magnesium germanium nitride (space group P3m1) by PET-OMat-S (machine-learned potential) -> conventional cell volume 49.34 Å³, number of formula units Z 1, volume per atom 12.34 Å³
ordered Sb$_{2}$Se$_{1.5}$Te$_{1.5}$ (space group Pm) by r²SCAN+D3(BJ) -> volume of the unit cell 299.1 Å³, number of atoms in the cell 10, volume per atom 29.91 Å³
Sr$_{4}$Po$_{3}$S (space group Pm-3m) by optB88-vdW -> volume of the conventional unit cell (Z = 1) 297.6 Å³
alpha-molybdenum diboride by r2SCAN -> cell volume 26.19 Å³, number of formula units Z 1